First-principles data

r²SCAN predicts that Ag<sub>2</sub>Ga<sub>2</sub>Mg (R-3m, rhombohedral) has a formation energy of 0.00 eV/atom.

r²SCAN predicts that Ni<sub>2</sub>Pt<sub>5</sub>Ta (Pbam, orthorhombic) has a formation energy of -0.40 eV/atom.

r²SCAN predicts that Ga<sub>4</sub>La (Imma, orthorhombic) has a formation energy of -0.48 eV/atom.

r²SCAN predicts that GeIrSe (P2<sub>1</sub>, monoclinic) has a formation energy of -0.46 eV/atom.

r²SCAN gives Al<sub>6</sub>AsN<sub>5</sub> (P31m, trigonal) a formation energy of -1.29 eV/atom.

LDA+SOC gives FMg<sub>6</sub>NSiSn (F-43m, cubic) a formation energy of -0.80 eV/atom.

r²SCAN predicts that CCo<sub>2</sub>NiZn (P4/mmm, tetragonal) has a formation energy of 0.03 eV/atom.

r²SCAN gives CGa<sub>2</sub>La<sub>2</sub>Ru<sub>2</sub> (C2/m, monoclinic) a formation energy of -0.60 eV/atom.

r²SCAN gives ScHfN2 (I41/amd) a formation energy of -2.13 eV/atom.

r²SCAN+rVV10 predicts that AsGe<sub>3</sub>Te<sub>3</sub>Y<sub>8</sub> (R-3m, rhombohedral) has a formation energy of -1.34 eV/atom.

MACE-MPA-0 (machine-learned potential) gives AgAlCoCu (Pmmm, orthorhombic) a formation energy of -0.01 eV/atom.

r²SCAN+rVV10 predicts that Ba<sub>5</sub>O<sub>6</sub>Sr (C2/m, monoclinic) has a formation energy of -2.85 eV/atom.

PET-OMAD-S (machine-learned potential) predicts that HfRuIrGa (F-43m) has a formation energy of -0.77 eV/atom.

r²SCAN+rVV10 gives Bi<sub>2</sub>InTe<sub>3</sub> (R-3m, rhombohedral) a formation energy of -0.29 eV/atom.

r²SCAN+U gives CoO<sub>6</sub>PuZn (P-31c, trigonal) a formation energy of -1.74 eV/atom.

r²SCAN predicts that CaSe<sub>2</sub>Ti (C2/m, monoclinic) has a formation energy of -1.73 eV/atom.

r²SCAN predicts that AuF<sub>5</sub>Rh (C2/c, monoclinic) has a formation energy of -1.38 eV/atom.

PBEsol gives FeCoIn (I4mm) a formation energy of 0.12 eV/atom.

mBEEF predicts that ordered BeTe<sub>0.5</sub>S<sub>0.5</sub> (P2/m, monoclinic) (remark: doubtful: it includes the strain energy of another functional's geometry) has a formation energy of -0.69 eV/atom.

r²SCAN+U predicts that MnO<sub>6</sub>Sr<sub>2</sub>Zr (Fm-3m, cubic) has a formation energy of -3.12 eV/atom.

r²SCAN predicts that F<sub>4</sub>SnZn (P1, triclinic) has a formation energy of -2.46 eV/atom.

r²SCAN gives LaSeF (lanthanum fluoride selenide) (P6<sub>3</sub>/mmc, hexagonal) a formation energy of -3.35 eV/atom.

PBEsol predicts that Ag<sub>2</sub>GeS<sub>3</sub> (Cc, monoclinic) has a formation energy of -0.24 eV/atom. In the lab, Ag2GeS3 (Cmc21) shows a formation enthalpy of -198 kJ/mol (298 K, EMF).

r²SCAN gives F<sub>6</sub>GaNaZn (P-31c, trigonal) a formation energy of -2.85 eV/atom.